First-principles data

Formula & Symmetry & Method & Unit cell volume (8 atoms) [Å³] \\
\hline
Mg2CdZnSe4 & P-4m2 & r2SCAN & 207.8 \\